First-principles data

r²SCAN+rVV10 with HSE06 band edges run on Cd3ZnSe4 in P-43m, Se on Cd's site (remark: further charges may be stable) finished: (2+/+) defect level above the top of the valence band = 0.16 eV, (2+/+) defect level below the bottom of the conduction band = 1.54 eV, (+/0) defect level above the top of the valence band = 0.51 eV, (+/0) defect level below the bottom of the conduction band = 1.19 eV, (0/2−) defect level above the top of the valence band = 1.56 eV, (0/2−) defect level below the bottom of the conduction band = 0.14 eV
DFT-r2SCAN run on tetragonal gallium rhodium oxide (GaRh2O6) in #136 finished: plasma frequency = 0.78 eV, Fermi velocity v_F (rms) = 1.16 ×10⁵ m/s, ρλ = 98.7 ×10⁻¹⁶ Ω m², smallest intraband plasma frequency = 0.75 eV, maximum plasma frequency = 0.86 eV, ρλ product along the best axis = 80.7 ×10⁻¹⁶ Ω m²
r²SCAN+U run on orthorhombic radium molybdenum fluoride (RaMoF5) in #19 finished: E_hull = 0.0 meV/atom, density = 6.25 g/cm³, SOC-corrected formation energy = -3.400 eV per atom
DFT-r2SCAN run on orthorhombic rhodium silicide (RhSi2) in #64 finished: rhodium electric field gradient (V_zz) = -2.14 ×10²¹ V/m², EFG asymmetry (Rh) = 0.26
DFT-r2SCAN run on orthorhombic calcium titanium oxide (CaTi3O7) in #62 finished: Pugh ratio (K/G) = 1.17, compressional wave velocity = 5.48 km s⁻¹, transverse wave speed c_T = 3.46 km s⁻¹, average sound velocity = 3.81 km s⁻¹, T_Debye = 479 K, minimum lattice thermal conductivity κ_min = 1.2 W/m·K
r²SCAN+DMFT at 600 K with no U on the anions and a fixed double counting run on orthorhombic lithium manganese arsenide (Li7Mn4As6) in #25, double counting: fixed, bands: r2scan, kelvin: 600, wavelength: 5000 finished: computed paramagnetic-state gap in the dynamical mean-field theory calculation of optical properties = 0.0 eV, R(5000 nm) from DMFT = 72 %, α(5000 nm) from DMFT = 15.4 per μm, DMFT optical spectral weight below 0.5 eV relative to band theory = 54 %, share of incident solar energy absorbed by a flat surface in DMFT = 59 %, visible light transmittance of a 10 nm metal film (DMFT) = 45 %
DFT-r2SCAN run on monoclinic Ba8AgSn2 intermetallic in #12 finished: E_f = -0.43 eV per atom
r²SCAN+U+rVV10 shifted to the HSE06 gap run on monoclinic manganese gallium chloride (MnGa2Cl8) in #12 finished: threshold energy for direct absorption of 1 per micrometer = 5.40 eV, computed E_onset − E_g = 0.45 eV, threshold energy for direct absorption of 10 per micrometer = 6.01 eV, absorption coefficient at 589 nm from direct transitions = 0.00 per μm, photovoltaic efficiency limit of a 0.5 μm film from direct optical transitions = 0.0 %
DFT-PBEsol run on orthorhombic silver iron tin sulfide (Ag2FeSnS4) in #42 finished: cell parameter a = 7.759 angstrom, b-axis length = 7.760 angstrom, lattice parameter c = 11.59 angstrom, density = 4.935 g/cm³, average nearest-neighbor distance = 2.336 angstrom, shortest center-to-vertex distance in the Fe coordination polyhedron = 2.248 angstrom [measured: Ag2FeSnS4 (hocartite, tetragonal, I-42m): density 4.77 g/cm³]
DFT-r2SCAN run on rhombohedral calcium palladium silicide (Ca2Pd3Si) in #166 finished: density of electronic states g(E) within roughly 0.4 eV on either side of the Fermi level = 0.343 states/eV per atom
DFT-r2SCAN run on tetragonal Mg4CuGa intermetallic in #97, (101) face, terminated by Mg over Cu finished: work function Φ = 3.72 eV
MACE-MPA-0 (machine-learned potential) run on cubic TaRhCu4 intermetallic in #216 finished: arithmetic mean of the Voigt and Reuss shear moduli = 85.53 GPa, isotropic Young's modulus in the Voigt–Reuss–Hill (VRH) scheme = 224.6 GPa, elastic constant C11 = 321.1 GPa, elastic constant C12 = 139.4 GPa, elastic constant C44 = 82.14 GPa, Γ-point frequency of the computational cell's topmost phonon branch = 332.3 1/cm
DFT-PBEsol run on tetragonal Au4Li intermetallic in #139 finished: cell volume per atom = 16.1 Å^3/atom
HSE06 with spin–orbit coupling run on cubic PdAl intermetallic in #198 finished: relaxation-time-normalized electrical conductivity of the undoped crystal at room temperature = 390 ×10¹⁸ per Ω m s, relaxation-time-normalized electrical conductivity of the undoped crystal at 600 K = 390 ×10¹⁸ per Ω m s, relaxation-time-normalized electrical conductivity of the undoped crystal at 900 K = 400 ×10¹⁸ per Ω m s
WC run on orthorhombic La4RuIr intermetallic in #65, (100) face, 14.1 Å film finished: density of electronic states g(E) within roughly 0.2 eV on either side of the Fermi level = 0.660 states/eV per atom
DFT-r2SCAN run on orthorhombic manganese zinc boride (Mn3ZnB4) in #47 finished: E_f = -0.31 eV per atom